DFT-PBE predicts that BaFe2O4·H2O (space group P1) has a density of 4.39 g cm⁻³, an energy relative to competing phases of 29 meV per atom and a cohesive energy of 4.76 eV/atom.
r²SCAN+rVV10 predicts that NaSrSn2P2 (space group P4mm) has a density of 4.13 g cm⁻³, an energy relative to competing phases of 145 meV per atom, a cohesive energy of 3.35 eV/atom and a DOS(EF) of 0.23 per eV per atom.
DFT-PBE gives intermetallic SrPd (space group Pm-3m) a density of 6.17 g cm⁻³, an energy relative to competing phases of 65 meV per atom, a cohesive energy of 3.20 eV/atom and a DOS(EF) of 0.36 per eV per atom.
DFT (r2SCAN) predicts that the cesium lutetium tin oxide Cs2Lu2Sn3O10 (space group C2/m) has a density of 5.69 g cm⁻³ and a cohesive energy of 5.22 eV/atom.
DFT (r2SCAN) predicts that the neodymium sulfide NdS (space group Fm-3m) has a density of 6.15 g cm⁻³, an energy relative to competing phases of -92 meV per atom and a DOS(EF) of 0.45 per eV per atom. Experiment gives NdS (Fm-3m) a density of 6.36 g/cm³ (cubic).
r²SCAN+rVV10 gives the cesium titanium chloride CsTiCl3 (space group Cmcm) a density of 3.52 g cm⁻³, an energy relative to competing phases of -49 meV per atom and a cohesive energy of 4.07 eV/atom.
DFT (r2SCAN) predicts that intermetallic Mn2Cu3Be3 (space group I4/mmm) has a density of 6.21 g cm⁻³, an energy relative to competing phases of 157 meV per atom, a cohesive energy of 3.68 eV/atom and a DOS(EF) of 0.33 per eV per atom.
r²SCAN+rVV10 predicts that the barium manganese arsenide BaMn2As2 (space group I4/mmm) has a density of 5.75 g cm⁻³, an energy relative to competing phases of -183 meV per atom and a cohesive energy of 4.05 eV/atom.
rev-vdW-DF2 gives the sodium tin phosphide NaSnP (space group P6_3mc) a density of 3.64 g cm⁻³ and an energy relative to competing phases of 30 meV per atom.
r²SCAN+rVV10 predicts that BaSiP2 (space group I-42d) has a density of 3.88 g cm⁻³ and a cohesive energy of 4.39 eV/atom.
DFT (r2SCAN) gives the cesium magnesium fluoride Cs2MgF4 (space group Pnma) a density of 3.98 g cm⁻³, an energy relative to competing phases of 74 meV per atom and a cohesive energy of 4.20 eV/atom.
DFT (r2SCAN) predicts that intermetallic Ti2Cu5In (space group R-3m) has a density of 7.98 g cm⁻³, a cohesive energy of 4.02 eV/atom and a DOS(EF) of 0.44 per eV per atom.
r²SCAN+U predicts that BaCo2TaO6 (space group P1) has a density of 5.93 g cm⁻³.
DFT (r2SCAN) gives intermetallic ThPt2Cu (space group P6_3/mmc) a density of 14.66 g cm⁻³, an energy relative to competing phases of 65 meV per atom, a cohesive energy of 6.23 eV/atom and a DOS(EF) of 0.34 per eV per atom.
r²SCAN+rVV10 predicts that the rubidium vanadium chloride Rb3VCl5 (space group Cmcm) has a density of 3.00 g cm⁻³, an energy relative to competing phases of 51 meV per atom and a cohesive energy of 3.65 eV/atom.
DFT-PBE gives Ba3SiO5 (space group I4/mcm) a density of 5.62 g cm⁻³, an energy relative to competing phases of 2 meV per atom and a cohesive energy of 5.75 eV/atom.
r²SCAN+rVV10 predicts that the cesium silver mercury iodide CsAgHg2I6 (space group P1) (no spin) has a density of 5.71 g cm⁻³ and a cohesive energy of 2.04 eV/atom.
DFT (r2SCAN) predicts that Ac3Bi2Sb (space group P-3m1) has a density of 8.34 g cm⁻³, an energy relative to competing phases of 1 meV per atom, a cohesive energy of 4.32 eV/atom and a DOS(EF) of 0.018 per eV per atom.
DFT-PBEsol gives LaCuSb2 (space group P4/nmm) a density of 7.72 g cm⁻³ and a DOS(EF) of 0.34 per eV per atom.
DFT (r2SCAN) gives intermetallic YCu4Al8 (space group I4/mmm) a density of 4.77 g cm⁻³, an energy relative to competing phases of -6 meV per atom, a cohesive energy of 4.07 eV/atom and a DOS(EF) of 0.25 per eV per atom.
vdW-DF-cx predicts that rhombohedral YOCl has a density of 4.01 g cm⁻³ and an energy relative to competing phases of -111 meV per atom.
r²SCAN+D4 predicts that LiICl4 (space group P4/n) has a density of 2.89 g cm⁻³ and an energy relative to competing phases of 17 meV per atom.
DFT (r2SCAN) gives Li5SeS2 (space group C2/m) a density of 2.18 g cm⁻³, an energy relative to competing phases of 59 meV per atom and a cohesive energy of 3.38 eV/atom.
DFT (r2SCAN) gives thortveitite-type Mg2As2O7 a density of 3.97 g cm⁻³, an energy relative to competing phases of -3 meV per atom and a cohesive energy of 4.69 eV/atom. Experimentally, Mg2As2O7 (C2/m) has a density of 3.982 g/cm³ (thortveitite type, directly measured density).